Within r2SCAN, NaMgVF6 (P-31c, #163) (remark: another spin order may be lower) is found to have a total magnetic moment of 2.00 μB per formula unit.

Ba5La3Sb6 (P21) was studied in r²SCAN+rVV10 (remark: the magnetic order is undecided), where its total magnetic moment equals 0.86 μB per formula unit.

Within r2SCAN, HfAu3 (Pmmn, #59) is found to have a net moment of 0.00 μB/formula unit.

Within r²SCAN+rVV10, BiCoO(AsO4) (P-1) is found to have a net moment per formula unit of 0.00 μB.

Within r2SCAN, CaMn4Ge6 (I-42m, #121) (remark: other calculations of this phase find no net moment) is found to have a total spin moment of 8.30 μB/formula unit.

Within r2SCAN, Tb2RuGe2 (C2/m) (remark: 4f moments left out) is found to have a magnetic moment per formula unit of 0.00 μB.

Within r2SCAN, Mg4TiGe3As8 (P-4, #81) is found to have a net moment of 0.00 μB/formula unit.

Within r²SCAN+rVV10, BaIrAs (P63/mmc) is found to have a magnetic moment of 0.00 μB per formula unit.

Within r2SCAN, Ti2TaSiC2 (P6_3/mmc, #194) is found to have a total magnetic moment per formula unit of 0.00 μB.

Within r²SCAN+rVV10, FeWS2Se2 (C2/m) (remark: another spin order may be lower) is found to have a total spin moment per formula unit of 3.00 μB.

Within PBE, ZrO2 (P-62m) is found to have a net moment of 0.00 μB/formula unit.

KNaSe (Pnma, #62) was studied in r2SCAN, where its net magnetic moment equals 0.00 μB/formula unit.

Within r²SCAN+U, Na3Cu2FeO6 (C2/m, #12) is found to have a magnetic moment per formula unit of 0.00 μB.

In3O3(BO3) (P63/m) was studied in r2SCAN, where its total magnetic moment equals 0.00 μB/formula unit.

Within HSE06+D3, C15 LuFe2 (Fd-3m) is found to have a total magnetic moment of 4.22 μB/formula unit.

vanadium sesquioxide (P1, #1) was studied in r²SCAN+U, where its magnetic moment per formula unit equals 0.00 μB.